tetragonal HfCuCsN2 (P-4m2)
functional: DFT-PBE
conventional cell volume: 99.91 Å³
number of atoms in the cell: 5
volume per atom: 19.98 Å³

hexagonal AlPtHf (P-62m)
functional: PBEsol+SOC
volume of the conventional unit cell: 154.1 Å³
number of formula units Z: 3
volume per atom: 17.12 Å³

gamma-Fe2SiO4
functional: r²SCAN+U
conventional cell volume (Z = 8): 562.2 Å³
volume per atom: 10.04 Å³

cubic PdV6Si (Pm-3)
functional: DFT-PBE
cell volume V (Z = 1): 107.8 Å³

tetragonal Co6ZrHfB (P4mm)
functional: DFT-PBE
volume of the unit cell: 108.8 Å³
number of atoms in the cell: 9

trigonal Nb2TiN3 (P-3m1)
functional: DFT-PBEsol
cell volume V: 60.59 Å³
number of formula units Z: 1

orthorhombic Sc3LuO6 (Ibca)
functional: DFT-r2SCAN
unit cell volume: 991.2 Å³
number of atoms in the cell: 80
volume per atom: 12.39 Å³

monoclinic CrSO4·H2O (C2/c)
functional: DFT-PBE
cell volume V (Z = 4): 409.0 Å³

tetragonal AlZnTi2 (P4/mmm)
functional: DFT-r2SCAN
volume of the unit cell (Z = 1): 62.37 Å³
volume per atom: 15.59 Å³

ZrTiF6 (Fm-3m)
functional: r²SCAN+U
volume of the conventional unit cell: 563.8 Å³
number of formula units Z: 4

trigonal NbSi2O6 (P-31m)
functional: SCAN+rVV10
volume of the unit cell (Z = 1): 81.71 Å³

orthorhombic Pb3TlSe4 (Cmmm)
functional: r²SCAN+rVV10
cell volume (Z = 2): 455.5 Å³
volume per atom: 28.47 Å³

Li2MgSc4Ge2Si6O24 (P-1)
functional: PBE0
volume of the conventional unit cell: 468.4 Å³
number of formula units Z: 1

orthorhombic Au2K2SeS3 (Amm2)
functional: SevenNet-0 (machine-learned potential)
volume of the conventional unit cell: 426.7 Å³
number of formula units Z: 2

KAu2Ga2 (Pmmn)
functional: DFT-r2SCAN
unit cell volume (10 atoms): 223.0 Å³

NbZn2Ga (P4/mmm)
functional: DFT-r2SCAN
unit cell volume (Z = 1): 59.88 Å³